Calculated properties

## orthorhombic Al$_{16}$WPd$_{7}$ (No. 69), dopants on nearby sites
r²SCAN results
remark: doubtful
defect–defect interaction energy (negative if attractive): -0.620 eV

## monoclinic Sn$_{5}$Au$_{3}$Ni$_{3}$La$_{3}$Sb (No. 3), long dopant–dopant distance
optB88-vdW results
remark: doubtful: it includes the strain energy of another functional's geometry
defect–defect interaction energy (negative if attractive): -0.012 eV

## triclinic Al$_{19}$MgMo$_{4}$ (No. 1), middle dopant–dopant configuration
r2SCAN+SOC results
remark: doubtful: it includes the strain energy of another functional's geometry
defect–defect interaction energy (negative if attractive): 0.207 eV

## triclinic Pt$_{7}$SbS$_{8}$ (No. 1), long dopant–dopant distance
GGA-PBEsol results
defect–defect interaction energy (negative if attractive): 0.568 eV